Simulation summary

We ran r²SCAN on tetragonal SrMgZnSn2 (space group No. 129) (remark: metallic, and in good metals electrons carry most of the heat) and found that its bulk over shear modulus is 1.65, its longitudinal sound speed is 4.06 km/s, its transverse sound speed is 2.35 km/s, its mean sound speed is 2.61 km/s, its Debye temperature is 262 K and its minimum lattice thermal conductivity is 0.56 W/(m K). When monoclinic Hf2VTe4 (space group No. 12) is calculated with r2SCAN+rVV10 (remark: metallic, and in good metals electrons carry most of the heat), the bulk over shear modulus is 1.47, the longitudinal sound speed is 3.69 km/s, the transverse sound speed is 2.20 km/s, the mean sound speed is 2.44 km/s, the Debye temperature is 246 K and the minimum lattice thermal conductivity is 0.52 W/(m K). We ran r²SCAN on cubic BaCoIn3 (space group No. 221) (remark: metallic, and in good metals electrons carry most of the heat) and found that its bulk over shear modulus is 1.57, its longitudinal sound speed is 3.80 km/s, its transverse sound speed is 2.23 km/s, its mean sound speed is 2.47 km/s, its Debye temperature is 249 K and its minimum lattice thermal conductivity is 0.53 W/(m K). When tetragonal La5Al2As (space group No. 140) is calculated with r²SCAN (remark: metallic, and in good metals electrons carry most of the heat), the bulk over shear modulus is 1.97, the longitudinal sound speed is 3.76 km/s, the transverse sound speed is 2.07 km/s, the mean sound speed is 2.31 km/s, the Debye temperature is 222 K and the minimum lattice thermal conductivity is 0.46 W/(m K). When ScMnFeB2 (space group I-4m2) is calculated with r²SCAN (remark: metallic, and in good metals electrons carry most of the heat), the bulk over shear modulus is 1.65, the longitudinal sound speed is 7.82 km/s, the transverse sound speed is 4.53 km/s, the mean sound speed is 5.03 km/s, the Debye temperature is 680 K and the minimum lattice thermal conductivity is 1.9 W/(m K). We ran r2SCAN+U on tetragonal Rb5Fe3O6 (space group No. 122) and found that its bulk over shear modulus is 3.16, its longitudinal sound speed is 3.83 km/s, its transverse sound speed is 1.81 km/s, its mean sound speed is 2.03 km/s, its Debye temperature is 224 K and its minimum lattice thermal conductivity is 0.57 W/(m K). When Mg3MnN4 (space group Pmn21) is calculated with r²SCAN, the bulk over shear modulus is 2.52, the longitudinal sound speed is 8.01 km/s, the transverse sound speed is 4.08 km/s, the mean sound speed is 4.57 km/s, the Debye temperature is 595 K and the minimum lattice thermal conductivity is 1.7 W/(m K). When cubic Ca2AuAs (space group No. 225) is calculated with r²SCAN, the bulk over shear modulus is 1.69, the longitudinal sound speed is 4.02 km/s, the transverse sound speed is 2.31 km/s, the mean sound speed is 2.57 km/s, the Debye temperature is 267 K and the minimum lattice thermal conductivity is 0.59 W/(m K). When Y5GeSe5 (space group C2/m) is calculated with r2SCAN+rVV10 (remark: metallic, and in good metals electrons carry most of the heat), the bulk over shear modulus is 1.52, the longitudinal sound speed is 4.88 km/s, the transverse sound speed is 2.89 km/s, the mean sound speed is 3.20 km/s, the Debye temperature is 322 K and the minimum lattice thermal conductivity is 0.68 W/(m K). When Sr2CaPd6PtB2 (space group R-3m) is calculated with r²SCAN (remark: metallic, and in good metals electrons carry most of the heat), the bulk over shear modulus is 2.30, the longitudinal sound speed is 4.50 km/s, the transverse sound speed is 2.36 km/s, the mean sound speed is 2.64 km/s, the Debye temperature is 304 K and the minimum lattice thermal conductivity is 0.77 W/(m K). We ran r²SCAN on tetragonal TiTaGe2Sb2 (space group No. 99) (remark: metallic, and in good metals electrons carry most of the heat) and found that its bulk over shear modulus is 1.40, its longitudinal sound speed is 5.13 km/s, its transverse sound speed is 3.10 km/s, its mean sound speed is 3.43 km/s, its Debye temperature is 384 K and its minimum lattice thermal conductivity is 0.89 W/(m K). When orthorhombic LaMg5Rh2 (space group No. 71) is calculated with r²SCAN (remark: metallic, and in good metals electrons carry most of the heat), the bulk over shear modulus is 2.32, the longitudinal sound speed is 4.58 km/s, the transverse sound speed is 2.40 km/s, the mean sound speed is 2.68 km/s, the Debye temperature is 288 K and the minimum lattice thermal conductivity is 0.68 W/(m K). We ran r²SCAN on orthorhombic ScZrPt4Si2 (space group No. 38) (remark: metallic, and in good metals electrons carry most of the heat) and found that its bulk over shear modulus is 2.35, its longitudinal sound speed is 5.02 km/s, its transverse sound speed is 2.62 km/s, its mean sound speed is 2.93 km/s, its Debye temperature is 346 K and its minimum lattice thermal conductivity is 0.90 W/(m K). When VBSe3 (space group R-3) is calculated with r2SCAN+rVV10 (remark: metallic, and in good metals electrons carry most of the heat), the bulk over shear modulus is 1.87, the longitudinal sound speed is 3.94 km/s, the transverse sound speed is 2.20 km/s, the mean sound speed is 2.45 km/s, the Debye temperature is 275 K and the minimum lattice thermal conductivity is 0.66 W/(m K). When orthorhombic Hf2Co2Ga (space group No. 71) is calculated with r²SCAN (remark: metallic, and in good metals electrons carry most of the heat), the bulk over shear modulus is 2.50, the longitudinal sound speed is 4.54 km/s, the transverse sound speed is 2.32 km/s, the mean sound speed is 2.60 km/s, the Debye temperature is 310 K and the minimum lattice thermal conductivity is 0.82 W/(m K). When rhombohedral Bi2SeS2 (space group No. 166) is calculated with r2SCAN+rVV10, the bulk over shear modulus is 1.68, the longitudinal sound speed is 3.02 km/s, the transverse sound speed is 1.74 km/s, the mean sound speed is 1.93 km/s, the Debye temperature is 191 K and the minimum lattice thermal conductivity is 0.40 W/(m K).